DFT results

At the r2SCAN level, MgPtCu2 (space group P4/mmm) shows a volume per atom of 14 Å³/atom.